Computed values

Crystal & Space group & Case & Functional & Result \\
\hline
ZnNb2Te4 & F-43m & - & r2SCAN+rVV10 & theoretical density 6.63 g/cm³; cohesive energy 4.00 eV per atom; density of states at the Fermi level 0.472 per eV per atom \\
In2Ga3 & R-3m & - & r2SCAN & reflectivity at 450 nm 86 %; reflectivity at 550 nm 82 %; reflectivity at 633 nm 83 %; reflectivity at 650 nm 83 % \\
TiNbAs & Pnma & - & r2SCAN & ΔH$_{f}$ -0.8 eV per atom \\
beta-Cr$_{2}$N & P$\bar{3}$1m, #162 & - & HISS+SOC & electronic density of states near the Fermi level (within about 0.4 eV) 0.286 states/eV per atom \\
Ti$_{5}$Rh & P4/mmm, #123 & - & PBEsol & ρ$_{0λ}$ within the basal plane 6.097 10⁻¹⁶ Ω m²; c-axis resistivity–mean free path product 24.13 10⁻¹⁶ Ω m²; VRH Poisson's ratio 0.312; isotropic aggregate V$_{P}$ 5.998 km/s; speed of sound (shear waves, polycrystal) 3.136 km/s; θ$_{D}$^el 416.0 K \\
Pd$_{8}$Si$_{2}$As & C2/m, #12 & - & r2SCAN & second-order elastic constant C$_{46}$ 10.4 GPa \\
Ta$_{14}$NbV & Cmmm, #65 & - & r2SCAN & mean atoms-in-molecules (AIM) charge on Ta -0.03 e; mean atoms-in-molecules (AIM) charge on Nb 0.05 e; mean atoms-in-molecules (AIM) charge on V 0.38 e \\
TiZnIn & P6$_{3}$/mmc, #194 & - & r2SCAN & net magnetization 0.0 μB/atom \\
VCrAl & P3m1, #156 & - & r2SCAN & resistivity–mean free path product along the worst axis 27.6 ×10⁻¹⁶ Ω m² \\
HfCdMg2 & P4/mmm & on the lattice of TiCdMg2 & BEEF-vdW & electronic density of states near the Fermi level (within about 0.2 eV) 0.742 states/eV per atom; ⟨v$_{F}$⟩ 4.140 10⁵ m/s; Voigt–Reuss–Hill shear modulus 29.11 GPa; Hill Young's modulus E$_{H}$ 78.01 GPa; elastic stiffness coefficient c$_{11}$ 93.98 GPa; elastic stiffness coefficient c$_{12}$ 85.08 GPa \\
TlAg$_{3}$MnSe$_{4}$ & P$\bar{4}$3m, #215 & - & r2SCAN+SOC & Tl orbital magnetic moment (spin quantization axis along a) 0.006 Bohr magnetons; Ag orbital magnetic moment (spin quantization axis along a) 0.006 Bohr magnetons; Mn orbital magnetic moment (spin quantization axis along a) 0.023 Bohr magnetons; Se orbital magnetic moment (spin quantization axis along a) 0.007 Bohr magnetons \\
ScZrSnC & P6$_{3}$mc, #186 & - & PBEsol+SOC & ħΩ_p 3.6 eV; rms electron speed at E$_{F}$ 0.59 ×10⁶ m/s; logarithmic moment ω$_{ln}$ of the Eliashberg function 25 meV; coupling-weighted RMS phonon energy 36 meV; λ⟨(ħω)²⟩ 230 meV²; phonon energy ħω where cumulative λ(ω) reaches λ/2 25 meV \\